compound  space group  functional  bulk modulus B0 [GPa]
AuGdY  Pnma, orthorhombic  r2SCAN  64